Computed values

| Crystal | Symmetry | Case | Functional | Result |
|---|---|---|---|---|
| BaBOF3 | P21/c | calculated at 600 K | DFT-r2SCAN | frequency at 50% cumulative lattice thermal conductivity 108 cm-1; frequency at 90% cumulative lattice thermal conductivity 765 cm-1 |
| K3U2NpO9 | P-3m1 | - | r2SCAN shifted to the HSE06 gap | threshold energy for direct absorption of 1 per micrometer 4.05 eV; computed absorption threshold measured from the band-gap energy 0.95 eV; threshold energy for direct absorption of 10 per micrometer 5.36 eV; linear absorption coefficient (direct transitions, 589 nm) 0.00 per μm; ideal solar cell efficiency η (thickness L = 0.5 μm, direct absorption) 0.2 % |
| CdInPSe | R3m | - | r2SCAN+rVV10 | ΔH_f -0.52 eV/atom |
| GeTe | P3m1 | - | r2SCAN+rVV10 | absorption cross section per unit volume of a small sphere in water from 400 to 700 nm 4.5 μm²/μm³; absorption cross section per unit volume of a small sphere in water from 700 to 1350 nm 0.78 μm²/μm³ |